Computed values

At the r2SCAN+rVV10 level, Sn2(BF4)F3 in C2/m (species: BF3, start: crystal) shows a total mass fraction releasable as BF3 of 17.8 %.